DFT results

Q: What does r2SCAN+rVV10 with HSE06 band edges give for an I4/mmm Pt2Si(100)/P-3m1 BaMg2Bi2(10-11) Schottky contact (remark: this method failed a lab check: a barrier's change between two metals on one substrate)?
A: The electron barrier is 0.37 eV.